DFT results

## zinc-blende MgSe (F-43m)
LDA results
remark: doubtful: it includes the strain energy of another functional's geometry
ΔE relative to the B1 phase: 57.58 meV/atom